{"formula": "Ga2GeTe", "sg": "I-42d, tetragonal", "xc": "HSE06", "calculated electronic band gap [eV]": 1.12}
{"formula": "Hf2NbTe", "sg": "P4/mmm", "xc": "r2SCAN", "E_f [eV per atom]": -0.34}
{"formula": "LaNbSi3", "sg": "P6_3/mmc, hexagonal", "xc": "r2SCAN", "interband contribution to ε2 at 0.5 eV": 28, "interband contribution to ε2 at 0.75 eV": 29, "interband contribution to ε2 at 1 eV": 14, "interband contribution to ε2 at 1.25 eV": 14, "interband contribution to ε2 at 1.5 eV": 20, "interband contribution to ε2 at 2 eV": 21}
{"formula": "NaLaGa4", "sg": "P-6m2, hexagonal", "xc": "r2SCAN", "density of states at the Fermi level [per eV per atom]": 0.045}
{"formula": "molybdenum diiodide", "sg": "Cmce, orthorhombic", "xc": "HSE06+D3", "calculated electronic band gap [eV]": 2.53}
{"formula": "α-MoB(001) on a cubic GaSb(110) substrate, coincidence cell 2", "xc": "r2SCAN+rVV10 with HSE06 band edges", "remark": "this method failed a lab check: a barrier's change between two metals on one substrate", "n-SBH [eV]": 0.229, "p-SBH [eV]": 0.386}
{"formula": "RbCdCl2Br", "sg": "P4/mmm", "xc": "PET-OMAD-S+D3(BJ) (machine-learned potential)", "K0 [GPa]": 35}
{"formula": "ordered PtSe0.5S0.5", "sg": "P-4m2, tetragonal", "case": "temperature: 300, mass of: Se, mass: 32.0", "xc": "Boltzmann equation in PET-MAD, on a structure that the potential relaxed and DFT didn't, with Se's mass set to 32", "orientationally averaged κph at T = 300 K from the BTE with a machine-learned force field and an artificial mass for one element [W/m·K]": 54.40, "phonon thermal conductivity κph in the best heat-conducting direction at 300 K with the mass of one atomic species altered (Boltzmann transport, machine learning interatomic potential) [W/m·K]": 56.55, "smallest eigenvalue of κ_lat (MLIP, phonon BTE, T = 300 K, one element's mass altered) [W/m·K]": 50.12, "ratio of κph along the most conductive direction to that along the least conductive at 300 K with one element assigned a different mass (Boltzmann transport, ML force field)": 1.13, "average isotopically pure lattice thermal conductivity at 300 K (BTE, machine-learning potential, atomic mass of one element changed) [W/m·K]": 56.49, "MLIP-BTE average phonon linewidth normalized by frequency at 300 K with mass substitution on one element [%]": 0.28}
{"formula": "SmPdSb2", "sg": "P4/nmm, tetragonal", "xc": "r2SCAN", "percentage of the positive CTE contribution offset by negative-Grüneisen modes at 300 K (r2SCAN) [%]": 0.00, "direction-averaged CLTE at 300 K (full QHA with r2SCAN) [ppm/K]": 16.0}
{"formula": "C18H16N4Pt", "sg": "C2/c", "xc": "r2SCAN+rVV10 shifted to the HSE06 gap", "zero-frequency electronic refractive index": 1.91, "optical dielectric constant": 3.64, "refractive index at 589 nm": 1.99, "birefringence in the long-wavelength limit": 0.303, "optical birefringence at 589 nm": 0.392, "Abbe's number": 14}
{"formula": "Nd3B2N4", "sg": "Immm, orthorhombic", "xc": "r2SCAN", "electric field gradient (EFG) Vzz at boron nuclei [×10²¹ V/m²]": 2.31, "EFG asymmetry parameter η at the B site": 0.09, "magnitude of e²qQ/h at the B site [MHz]": 2.27, "maximum boron nuclear quadrupole resonance (NQR) frequency [MHz]": 1.13, "electric field gradient (EFG) Vzz at nitrogen nuclei [×10²¹ V/m²]": 2.76, "EFG asymmetry parameter η at the N site": 0.48}
{"formula": "RbK2BiBr6", "sg": "R3", "xc": "r2SCAN+rVV10", "mean atoms-in-molecules (AIM) basin volume for Rb [Å³]": 28.8, "mean atoms-in-molecules (AIM) basin volume for K [Å³]": 22.3, "mean atoms-in-molecules (AIM) basin volume for Bi [Å³]": 22.2, "mean atoms-in-molecules (AIM) basin volume for Br [Å³]": 44.8}
{"formula": "Mg6PdAg5", "sg": "P2/m, monoclinic", "xc": "r2SCAN", "plasma frequency [eV]": 7.79, "rms band velocity at the Fermi level [×10⁵ m/s]": 12.0, "ρλ [×10⁻¹⁶ Ω m²]": 10.1, "minimum plasma energy ħω_p [eV]": 7.55, "largest principal plasma frequency [eV]": 8.07, "ρ × λ (best axis) [×10⁻¹⁶ Ω m²]": 9.48}
{"formula": "V4MoMn", "sg": "P4/mmm, tetragonal", "xc": "r2SCAN", "magnetic moment [μ_B/atom]": 0.00}
{"formula": "TlCd3Cl7", "sg": "C2/m, monoclinic", "xc": "r2SCAN+rVV10", "E above hull [meV/atom]": 60, "cohesive energy (E_coh) [eV per atom]": 2.76, "mass density [g cm⁻³]": 4.88, "formation energy per atom including spin-orbit coupling [eV per atom]": -1.328}
{"formula": "TaPd2Pt4", "sg": "C2/m, monoclinic", "xc": "r2SCAN", "remark": "metallic, and in good metals electrons carry most of the heat", "ratio of bulk to shear moduli (K/G)": 3.01, "longitudinal sound velocity vL [km/s]": 4.48, "transverse sound velocity [km/s]": 2.15, "mean acoustic wave velocity [km/s]": 2.42, "T_Debye [K]": 290, "lower limit of lattice thermal conductivity [W/m·K]": 0.79}